crystal	space group	functional	remark	B/G ratio	longitudinal elastic wave velocity (v_l) [km/s]	transverse elastic wave velocity v_t [km/s]	v_m [km/s]	Θ_D [K]	minimum lattice thermal conductivity κ_min [W m⁻¹ K⁻¹]
Ba1 Sb2 Sc2	No. 139	r2SCAN+rVV10	metallic, and in good metals electrons carry most of the heat	1.97	3.68	2.02	2.26	214	0.44
Cu1 Fe1 Ni1 Rh1	No. 216	r2SCAN	metallic, and in good metals electrons carry most of the heat	2.97	5.56	2.68	3.01	390	1.1
Ag1 Ga2 Mg3 Y3	No. 189	r2SCAN	metallic, and in good metals electrons carry most of the heat	1.51	5.05	2.99	3.32	348	0.77
Ni1 Pd1 Zn4	No. 12	r2SCAN	metallic, and in good metals electrons carry most of the heat	3.19	4.70	2.21	2.49	314	0.91
B18 La2 Sr1	No. 123	r2SCAN	metallic, and in good metals electrons carry most of the heat	1.28	9.03	5.59	6.17	844	2.4
Ir1 Pt1 Rh1 Ti1	No. 47	r2SCAN	metallic, and in good metals electrons carry most of the heat	1.65	5.71	3.31	3.67	450	1.2
Bi3 Pd1	No. 204	r2SCAN+rVV10	metallic, and in good metals electrons carry most of the heat	3.18	3.09	1.45	1.64	157	0.35
Pt2 Sn2 Ta1 Y1	No. 31	r2SCAN	-	2.11	4.38	2.36	2.64	280	0.65
Au2 Cu2 Se7	No. 2	r2SCAN+rVV10	-	1.83	2.51	1.41	1.57	159	0.34
As1 La4 P1 S2	No. 10	r2SCAN+rVV10	metallic, and in good metals electrons carry most of the heat	1.74	5.03	2.87	3.19	317	0.67
Au1 Hf3 Pt2 Zn3	No. 189	r2SCAN	metallic, and in good metals electrons carry most of the heat	2.74	4.10	2.03	2.28	263	0.68
Al1 P1 S1 Zn1	No. 160	r2SCAN	-	1.89	6.63	3.70	4.12	451	1.1
α-SrCN2	Pnma	r2SCAN	-	3.29	5.01	2.33	2.62	306	0.82
Fe4 Si7 Zr4	No. 139	r2SCAN	metallic, and in good metals electrons carry most of the heat	1.36	7.19	4.38	4.84	593	1.5
C1 Mg2 Y4	No. 65	r2SCAN	metallic, and in good metals electrons carry most of the heat	1.35	5.40	3.30	3.64	367	0.76
As3 Ca1 Rh4	No. 123	r2SCAN	metallic, and in good metals electrons carry most of the heat	2.20	5.06	2.69	3.01	349	0.88
Nb12 Pt1 Sn3	No. 47	r2SCAN	metallic, and in good metals electrons carry most of the heat	2.68	5.34	2.67	2.99	338	0.86
Ir3 Mg1 Y3 Zn2	No. 38	r2SCAN	metallic, and in good metals electrons carry most of the heat	2.73	4.21	2.09	2.35	260	0.65
Ag1 O6 Si1 Te1	No. 15	r2SCAN	-	2.31	5.86	3.07	3.43	455	1.3
Ag5 Mg4 Sr1	No. 123	r2SCAN	metallic, and in good metals electrons carry most of the heat	3.37	3.66	1.69	1.90	209	0.53
Sc4PtGa3	Pmm2	r2SCAN	metallic, and in good metals electrons carry most of the heat	1.91	4.99	2.77	3.09	343	0.81
ZrNiAl	P-62c	r2SCAN	metallic, and in good metals electrons carry most of the heat	1.97	6.34	3.49	3.89	461	1.2
B2 Nb1 Zr1	No. 38	r2SCAN	metallic, and in good metals electrons carry most of the heat	1.27	8.09	5.02	5.54	711	1.9
Be1 Se2 Zn1	No. 8	r2SCAN	-	1.81	5.05	2.85	3.17	348	0.81
Ba2CoF6	I4/mmm	r2SCAN+U	-	2.20	4.43	2.36	2.63	317	0.83
Ga8 La2 Pt1	No. 123	r2SCAN	metallic, and in good metals electrons carry most of the heat	1.77	4.19	2.38	2.65	288	0.66
Pd6 Sb2 Sn1	No. 189	r2SCAN	metallic, and in good metals electrons carry most of the heat	3.84	4.20	1.85	2.08	240	0.66
Cd4 S3 Te1	No. 160	r2SCAN+rVV10	-	3.68	3.85	1.72	1.94	192	0.45
Pd3 Ru3 Ta2	No. 47	r2SCAN	metallic, and in good metals electrons carry most of the heat	1.95	5.69	3.14	3.50	424	1.1
Au4 Cu1 Y5	No. 123	r2SCAN	metallic, and in good metals electrons carry most of the heat	2.58	3.79	1.92	2.15	226	0.53
Ba1 Ge2 Ru2 Sr1	No. 99	r2SCAN	metallic, and in good metals electrons carry most of the heat	1.26	3.18	1.98	2.18	222	0.46
Ir4 La3 Si4	No. 71	r2SCAN	metallic, and in good metals electrons carry most of the heat	2.35	4.76	2.48	2.77	306	0.74